Simulation summary

Q: What does DD-RSH-CAM give for substitutional N on the Se site (N(Se)) in AgCuAl2Se4 (I-42m) (remark: further charges may be stable)?
A: The (0/1-) level relative to the valence band maximum is 1.21 eV and the (0/1-) level's depth below the conduction band minimum is 1.14 eV.

Task: estimate the r2SCAN+rVV10 result for Zr2GaTe (Cmcm).
Answer: zirconium 4d occupation number per atom 3.1, barycentre of the filled part of the Zr 4d band referenced to the Fermi energy -2.01 eV, gallium 4s occupation number per atom 1.0, barycentre of the filled part of the Ga 4s band referenced to the Fermi energy -6.92 eV, gallium 4p occupation number per atom 2.4 and barycentre of the filled part of the Ga 4p band referenced to the Fermi energy -2.66 eV

Q: What does hybrid DFT (HSE06) give for Rb2NaTeH (P4/mmm)?
A: The calculated bandgap is 1.86 eV.

Task: estimate the PBEsol with spin–orbit coupling result for HfTi3N4 (Pm-3m).
Answer: superconducting pairing gap 1.6 meV, relative width of the superconducting gap distribution 37 %, superconducting London penetration depth 34 nm, coherence length 54 nm, electronic specific heat coefficient γ including electron-phonon enhancement 13 mJ/(K² mol of formula units) and D(E_F) including both spins 0.41 per eV per atom